Task: estimate the r2SCAN result for LuDyO4 (Cm).
Answer: volume of the conventional unit cell (Z = 2) 151.4 Å³

Q: What does r2SCAN give for Cu3Au-type PtCu3?
A: The volume of the conventional unit cell (Z = 1) is 50.00 Å³.

Task: estimate the LDA result for CsCl-type LaZn (Pm-3m).
Answer: volume of the conventional unit cell (2 atoms) 49.54 Å³

Q: What does r2SCAN+D3(BJ)+SOC give for HgGaBr4 (P-1)?
A: The volume of the conventional unit cell (Z = 2) is 375.4 Å³.

Q: What does PET-MAD-S 1.6+D3(BJ) (machine-learned potential) give for FrAgS (Cmcm)?
A: The volume of the conventional unit cell (Z = 4) is 451.2 Å³.

Q: What does r2SCAN give for Sc4C2PH (Cmcm)?
A: The volume of the conventional unit cell is 444.5 Å³ and the number of atoms in the cell is 32.

Q: What does MS-PBEl give for BaSiS3 (C2/m)?
A: The volume of the conventional unit cell is 536.6 Å³, the number of atoms in the cell is 20 and the volume per atom is 26.83 Å³.

Q: What does r2SCAN+rVV10 give for C15HF11N2O2 (Cmc21)?
A: The volume of the conventional unit cell (124 atoms) is 1437 Å³.

Q: What does PBEsol give for Al2CO (P-6m2)?
A: The volume of the conventional unit cell (Z = 1) is 42.56 Å³ and the volume per atom is 10.64 Å³.

Q: What does r2SCAN+U give for PbCrO(BO3) (Pnma)?
A: The volume of the conventional unit cell is 341.9 Å³ and the number of atoms in the cell is 28.

Q: What does PBEsol give for Na2InBC2 (P-6m2) (remark: doubtful)?
A: The volume of the conventional unit cell (Z = 1) is 88.51 Å³ and the volume per atom is 14.75 Å³.

Q: What does PBEsol give for LiAlF4 (Cmmm)?
A: The volume of the conventional unit cell is 118.6 Å³, the number of atoms in the cell is 12 and the volume per atom is 9.886 Å³.

Task: estimate the LDA result for sphalerite-type CdSe.
Answer: volume of the conventional unit cell 219.6 Å³ and number of atoms in the cell 8

Task: estimate the PET-OMAD-S (machine-learned potential) result for GeSi2N4 (Pm).
Answer: volume of the conventional unit cell 155.3 Å³, number of formula units Z 2 and volume per atom 11.09 Å³

Q: What does r2SCAN+rVV10 give for TlCaGeCl5 (C2/c)?
A: The volume of the conventional unit cell is 954.6 Å³ and the number of formula units Z is 4.

Task: estimate the r2SCAN result for hcp Ta (P63/mmc).
Answer: volume of the conventional unit cell 37.09 Å³ and number of atoms in the cell 2

Task: estimate the r2SCAN result for Ba2NiRh2 (Immm).
Answer: volume of the conventional unit cell 234.6 Å³ and number of atoms in the cell 10

Q: What does HSEsol give for RbAuCl3 (I4/mmm)?
A: The volume of the conventional unit cell is 577.4 Å³ and the number of atoms in the cell is 20.

Task: estimate the r2SCAN result for Nb2Pb15Se3 (P-6m2).
Answer: volume of the conventional unit cell (20 atoms) 571.0 Å³

Task: estimate the PBEsol result for AgIn5Sb (I4mm).
Answer: volume of the conventional unit cell 339.3 Å³ and number of formula units Z 2

Task: estimate the TPSS result for CuPt-ordered InGaSb2.
Answer: volume of the conventional unit cell (hexagonal axes) 391.7 Å³ and number of formula units Z 3

Task: estimate the HSE06 result for SrZnInCdGa (C2).
Answer: volume of the conventional unit cell 242.5 Å³, number of formula units Z 2 and volume per atom 24.25 Å³

Task: estimate the r2SCAN result for CsRbLi2Cd2Te4 (C222).
Answer: volume of the conventional unit cell 672.8 Å³ and number of atoms in the cell 20

Q: What does r2SCAN+rVV10 give for BiZnF6 (P4/m)?
A: The volume of the conventional unit cell is 133.8 Å³ and the number of atoms in the cell is 8.